Simulation summary

Ru2RhAl3 [P-3m1] was studied in PBE, where its alloy formation enthalpy from the Pm-3m parent compounds RuAl and RhAl equals -27.50 meV per atom.